Computed values

With r²SCAN, we obtain for rhombohedral Hf<sub>2</sub>V<sub>3</sub>Ga (space group R-3m, rhombohedral) an optical reflectivity R at 450 nm of 51 %, an optical reflectivity R at 550 nm of 52 %, an optical reflectivity R at 633 nm of 56 % and an optical reflectivity R at 650 nm of 56 %.

With r²SCAN+rVV10, we obtain for orthorhombic Rb<sub>2</sub>PtTe<sub>2</sub> (space group Immm, orthorhombic) (at 300 kelvin) a phonon frequency below which 50% of the heat is carried of 30 cm-1 and a phonon frequency below which 90% of the heat is carried of 71 cm-1.

With HSE12, we obtain for tetragonal ordered Ga<sub>0.6</sub>In<sub>0.4</sub>Bi (space group I-4m2, tetragonal) (+2.4% (100) biaxial strain) a DOS within ~0.2 eV of E<sub>F</sub> of 0.039 states/eV per atom, a strain energy of 10.02 meV atom⁻¹ and an average in-plane stress (tensile positive) of 1.862 GPa.

With r²SCAN, we obtain for tetragonal Pd<sub>2</sub>AgGa<sub>2</sub> (space group P4/mbm, tetragonal) a resistivity × MFP, worst axis of 15.4 ×10⁻¹⁶ Ω m².

Calculations on orthorhombic IrAlSi (space group Amm2, orthorhombic) with r²SCAN yield a N(E<sub>F</sub>) including spin-orbit coupling of 0.27 per eV per atom and a cohesive energy including spin-orbit coupling of 5.52 eV/atom.

With HSE06, we obtain for trigonal Mg<sub>2</sub>SiO<sub>4</sub> (space group P-3m1, trigonal) a calculated E<sub>gap</sub> of 6.67 eV. As measured, Mg2SiO4 (forsterite, Pnma) has a band gap of 8.8 eV (298 K, approximate value).

Calculations on hexagonal ScTi<sub>5</sub> (space group P-62m, hexagonal) (with the lattice vectors of ScZr<sub>5</sub>) with GGA-PBEsol yield a DOS within ~0.2 eV of E<sub>F</sub> of 1.641 states/eV per atom.

With r²SCAN, we obtain for tetragonal BaCo<sub>2</sub>AsP (space group I4mm, tetragonal) a plasma frequency ω<sub>p</sub> of 3.99 eV, an rms band velocity at the Fermi level of 4.82 ×10⁵ m/s, a ρλ of 15.7 ×10⁻¹⁶ Ω m², a minimum plasma frequency of 2.39 eV, a maximum plasma frequency of 4.59 eV and a resistivity scaling figure of merit ρλ for the best axis of 11.9 ×10⁻¹⁶ Ω m².

With HSE06, we obtain for an O substitutional on P in monoclinic IrSbP (space group P2<sub>1</sub>/c, monoclinic) (remark: further charges may be stable) a transition level ε(-/+) measured from the VBM of 0.58 eV and a transition level ε(-/+) measured down from the CBM of 0.88 eV.

With r²SCAN+rVV10, we obtain for monoclinic KFeSeS (space group C2, monoclinic) a magnetic moment per atom of 0.00 Bohr magnetons per atom.

Calculations on orthorhombic Fe<sub>3</sub>Pt<sub>2</sub>Pd (space group Imma, orthorhombic) (without spin polarization) with r²SCAN yield a DOS within ~0.4 eV of E<sub>F</sub> of 1.917 states/eV per atom and an energy difference E − E(FM start) of 1544 meV per Fe atom.

With HSEsol, we obtain for hexagonal KCrO<sub>2</sub> (space group P6<sub>3</sub>/mmc, hexagonal) (remark: not the ground state) a magnetic moment per atom of 0.75 Bohr magnetons per atom.

Calculations on trigonal LiTlTiF6 (space group P312) ((0001) biaxial strain, ε = -1.5%) with HSE06 yield an ε<sub>⊥</sub> (normal to the (0001) plane) of 1.461 %.

Calculations on Mo5Mn5Si6 (space group Amm2) with r²SCAN yield a plasma frequency ω<sub>p</sub> of 1.88 eV, an rms band velocity at the Fermi level of 1.84 ×10⁵ m/s, a ρλ of 28.1 ×10⁻¹⁶ Ω m², a minimum plasma frequency of 1.75 eV, a maximum plasma frequency of 2.10 eV and a resistivity scaling figure of merit ρλ for the best axis of 22.7 ×10⁻¹⁶ Ω m².

Calculations on tetragonal Y<sub>3</sub>Co<sub>2</sub>Ga (space group P4/mmm, tetragonal) (-2.25% (001) biaxial strain) with GGA-PBEsol yield a DOS within ~0.2 eV of E<sub>F</sub> of 0.528 states/eV per atom, a spin polarization ratio near the Fermi energy of 8.52 %, a maximum local spin moment of 0.678 μ_B, a strain energy of 5.343 meV atom⁻¹ and an average in-plane stress (tensile positive) of -2.303 GPa.

Calculations on monoclinic Li<sub>2</sub>V<sub>6</sub>O<sub>13</sub> (space group C2/m, monoclinic) with r²SCAN+U yield a V 3d PDOS at E<sub>F</sub> (states/eV/V atom) of 0.65 and an O 2p PDOS at E<sub>F</sub> (states/eV/O atom) of 0.12.

With r²SCAN+rVV10, we obtain for rhombohedral GdH<sub>2</sub>Cl (space group R-3m, rhombohedral) a phonon mean free path at 50% cumulative lattice thermal conductivity at 300 K (BTE, r2SCAN) of 51.1 nm and a relative weight of four-phonon processes in the scattering of heat-conducting phonons at 300 K (r2SCAN Boltzmann transport) of 4.4 %.

With r²SCAN+rVV10, we obtain for monoclinic H<sub>2</sub>Te (space group P2<sub>1</sub>/m, monoclinic) an optical reflectivity R at 450 nm of 41 %, an optical reflectivity R at 550 nm of 46 %, an optical reflectivity R at 633 nm of 64 % and an optical reflectivity R at 650 nm of 64 %.

Calculations on Se vacancy in LaBi3Se6 (space group P21/m) (site 2e at 0.57 0.25 0.4, in the growth that favours it most) with r²SCAN+rVV10 with HSE06 band edges (remark: further charges may be stable) yield a formation energy in the +2 charge state with the Fermi level at the valence band maximum of 0.04 eV, a formation energy in the +1 charge state with the Fermi level at the valence band maximum of 0.75 eV, a formation energy in the 0 charge state with the Fermi level at the valence band maximum of 1.26 eV, a formation energy in the -1 charge state with the Fermi level at the valence band maximum of 2.84 eV and a formation energy in the -2 charge state with the Fermi level at the valence band maximum of 3.66 eV.

With r²SCAN with HSE06 band edges, we obtain for Mg vacancy in Mg4ZnO5 (space group C2/m) (site 4i at 0.2 0 0.8) a PL FWHM (300 K, electron capture, initial charge -1) of 0.62 eV.

Calculations on a (111)-oriented cubic Li<sub>2</sub>PtSb surface (space group F-43m, cubic) (Li termination above Sb and, on the other side, Li termination above Pt) with r²SCAN yield a mean specific surface energy of 0.58 J m-2 and a mean tensile surface stress τ (in-plane average) of -0.1 N/m.

Calculations on tetragonal Y<sub>3</sub>Pd<sub>12</sub>Ag (space group P4/mmm, tetragonal) with r²SCAN yield a formation energy of -0.66 eV/atom.

With r²SCAN with HSE06 band edges, we obtain for an interstitial H atom in high-temperature monoclinic BiPO<sub>4</sub> (under the most favorable growth conditions for the defect) a formation energy in the +1 charge state with the Fermi level at the valence band maximum of -1.80 eV and a formation energy in the -1 charge state with the Fermi level at the valence band maximum of 5.68 eV.

Calculations on tetragonal Sr<sub>2</sub>CaPt<sub>4</sub>Ge<sub>3</sub> (space group P-4m2, tetragonal) with r²SCAN yield an ε″ (interband, 3 eV) of 9.5 and an ε″ (interband, 5 eV) of 6.3.